DFT results

Formula  Symmetry  Case  Theory  Remark  Result
Na2LaYTe4  P2/m  -  TPSSh  -  theoretical bandgap 1.89 eV
Y3Ga4Ge2  C2/m  -  r2SCAN meta-GGA  -  mean atomic volume 20.8 Å³/atom
hexagonal GeO2  -  N(O)–Y(Ge) pair  HSE06 hybrid DFT  N_O–Y_Ge can rearrange into a lower defect; the host may rearrange around N_O–Y_Ge(+1); the host may rearrange around N_O–Y_Ge(+2)  (+2/+1) defect level above the top of the valence band 1.80 eV; (+2/+1) defect level below the bottom of the conduction band 3.67 eV
HfTeH2  R3m  -  PET-OMAD-S (machine-learned potential)  -  lowest optical-branch frequency at the BZ center (negative for an imaginary mode) 146.3 cm-1
CaCo2Ga3  P6/mmm  -  r2SCAN meta-GGA  -  nearest-neighbour bond length d(Co–Ga) 2.47 angstrom; nearest-neighbour bond length d(Ca–Co) 3.08 angstrom
V3Sn  Pm-3n  -  r2SCAN meta-GGA  -  reflectivity (450 nm) 53 %; reflectivity (550 nm) 56 %; reflectivity (633 nm) 53 %; reflectivity (650 nm) 53 %
elpasolite K2NaCrF6 (110)  -  5.8 Å film  HISS  -  surface ionisation energy 7.95 eV
CuRhO2  P63/mmc  -  r2SCAN meta-GGA  -  Vzz at the Cu nucleus -7.90 ×10²¹ V/m²; EFG asymmetry parameter η at the Cu site 0.00; magnitude of e²qQ/h at the Cu site 42.0 MHz; highest zero-field quadrupole resonance frequency of the Cu nuclei 21.0 MHz; Vzz at the Rh nucleus 0.59 ×10²¹ V/m²; EFG asymmetry parameter η at the Rh site 0.00